Simulation summary

Crystal, Space group, Functional, Result
Ga1 N1 O1 Zn1, "P3m1, trigonal", hybrid DFT (HSE06), calculated direct gap Eg^dir 2.65 eV; calculated band gap with SOC 2.64 eV
C13H10N4O, "P-1, triclinic", hybrid DFT (HSE06), calculated direct gap Eg^dir 2.99 eV; calculated band gap with SOC 2.98 eV
Al3H6B2C3P5O20, "P21, monoclinic", hybrid DFT (HSE06), calculated direct gap Eg^dir 6.73 eV; ΔE vs. competing phases 24 meV atom⁻¹
Ag1 Cl6 In1 Rb2, "R-3, rhombohedral", r2SCAN+rVV10, calculated direct gap Eg^dir 1.78 eV